{"formula": "Al₂MgSiAs₄", "sg": "#82", "case": "(102) surface plane", "xc": "r2SCAN+rVV10", "surface energy [J/m²]": 0.89}
{"formula": "AuLaBaS₃", "sg": "#63", "case": "(132) surface plane", "xc": "r2SCAN+rVV10", "surface energy [J/m²]": 0.69}
{"formula": "cadmoindite (cadmium indium sulfide)", "case": "(110) surface plane", "xc": "r2SCAN+rVV10", "remark": "may be polar", "surface energy [J/m²]": 0.73}
{"formula": "In₂CaAs₂", "sg": "#166", "case": "(0001) surface plane, outermost layer In, subsurface As", "xc": "r2SCAN+rVV10", "surface energy [J/m²]": 1.01}